Computed values

compound & theory & remark & effective work function [eV] \\
\hline
film of crystalline MoOs on a-ZrO2, with 2 O/nm² at the interface & r2SCAN & a learned potential made the glass; this method failed its lab check & 4.283 \\
film of crystalline Zr3AlN4 on a-HfSiO4, with 4.5 O/nm² at the interface & r2SCAN & a learned potential made the glass; this method failed its lab check & 4.140 \\